Computed values

Q: What does GAM give for lithium osmium bromide (LiOsBr6) (space group R-3m, No. 166) (at 1 GPa)?
A: The max. atomic spin moment ms is 1.913 Bohr magnetons.

Task: estimate the PBEsol+SOC result for calcium plutonium oxide (CaPuO4) (space group R-3m, No. 166).
Answer: max. atomic spin moment ms 2.132 Bohr magnetons and magnitude of the largest atomic orbital magnetic moment 2.276 Bohr magnetons

Q: What does HSE06 hybrid DFT give for cobalt platinum oxide (CoPtO3) (space group Cmmm, No. 65)?
A: The max. atomic spin moment ms is 2.740 Bohr magnetons.

Task: estimate the rVV10 result for LiLa2FeO6 (space group R-3) (remark: not the ground state).
Answer: max. atomic spin moment ms 2.269 Bohr magnetons

Q: What does DD-r2SCANH give for sodium gold cobalt oxide (Na2AuCoO4) (space group Pm, No. 6) (at 6 GPa)?
A: The max. atomic spin moment ms is 1.803 Bohr magnetons.

Q: What does HSE06 hybrid DFT give for EuOBr (space group P4/nmm, No. 129)?
A: The max. atomic spin moment ms is 5.910 Bohr magnetons.

Q: What does OFR2 give for VS2 (space group Pa-3)?
A: The max. atomic spin moment ms is 2.442 Bohr magnetons.

Task: estimate the r2SCAN+rVV10 result for CuFeBr2I2 (space group P1).
Answer: max. atomic spin moment ms 3.714 Bohr magnetons

Task: estimate the PBEsol+SOC result for strontium osmium bismuth oxide (Sr2OsBiO6) (space group R-3, No. 148) (on the lattice of Ba2OsBiO6).
Answer: max. atomic spin moment ms 1.728 Bohr magnetons and magnitude of the largest atomic orbital magnetic moment 0.135 Bohr magnetons

Q: What does HSE06 hybrid DFT give for barium tantalum cobalt oxide (BaTaCoO6) (space group P312, No. 149) (spins up-up-down)?
A: The max. atomic spin moment ms is 1.804 Bohr magnetons.

Q: What does LDA+U give for lead manganese fluoride (PbMnF6) (space group R-3m, No. 166)?
A: The max. atomic spin moment ms is 2.872 Bohr magnetons.

Q: What does HSE06 hybrid DFT give for manganese tin selenide (Mn4SnSe8) (space group R-3m, No. 166) (spins ferromagnetic)?
A: The max. atomic spin moment ms is 4.228 Bohr magnetons.

Q: What does HSE06 hybrid DFT give for the (0 1 0) facet of sodium lithium neptunium oxide (Na2Li2NpO5) (space group Cm, No. 8) (9.0 Å film)?
A: The max. atomic spin moment ms is 1.001 Bohr magnetons.

Task: estimate the DFT (PBEsol) result for AgNiSO4F (space group P-1, No. 2).
Answer: max. atomic spin moment ms 1.590 Bohr magnetons

Q: What does r2SCAN meta-GGA give for S_Si (site 2 of 2) in orthorhombic FeSi2 (1 in 16)?
A: The max. atomic spin moment ms is 0.599 Bohr magnetons.

Task: estimate the SCAN result for BaMoPO6 (space group P312, No. 149).
Answer: max. atomic spin moment ms 0.852 Bohr magnetons

Q: What does r2SCAN meta-GGA give for Mn2Ge2STe3 (space group R3m, No. 160) (remark: not the ground state)?
A: The max. atomic spin moment ms is 4.568 Bohr magnetons.

Q: What does r2SCAN meta-GGA give for CrRuIrGa intermetallic (space group R3m, No. 160) (+1% uniaxial strain along [1-100]) (remark: doubtful: the result may have an error that comes from the set-up or the analysis)?
A: The max. atomic spin moment ms is 2.422 Bohr magnetons.

Task: estimate the DFT (PBEsol) result for a (10-10) film of RbVBr3 (about 13 Å thick, with K for the outermost Rb).
Answer: max. atomic spin moment ms 2.591 Bohr magnetons

Task: estimate the HSE12 result for a 2D sheet of gold cobalt fluoride (AuCoF6) (space group P-1, No. 2) (3 layers).
Answer: max. atomic spin moment ms 3.283 Bohr magnetons

Q: What does HSE06 hybrid DFT give for MnC18N5H16O4 (space group P-1, No. 2)?
A: The max. atomic spin moment ms is 3.429 Bohr magnetons.

Q: What does HSE06 hybrid DFT give for the (0 0 1) facet of Tl2RuCl2Br4 (space group C2/m, No. 12) (11.7 Å film)?
A: The max. atomic spin moment ms is 1.510 Bohr magnetons.

Q: What does r2SCAN meta-GGA give for BaMn2F6 (space group P-31m) (spins parallel)?
A: The max. atomic spin moment ms is 4.263 Bohr magnetons.

Task: estimate the DFT (PBEsol) result for Ca2CoO3 (space group C2/m) (remark: not the ground state).
Answer: max. atomic spin moment ms 2.458 Bohr magnetons

Q: What does B3PW91 give for La3NdTe4Cl4 (space group Fmm2, No. 42)?
A: The max. atomic spin moment ms is 2.890 Bohr magnetons.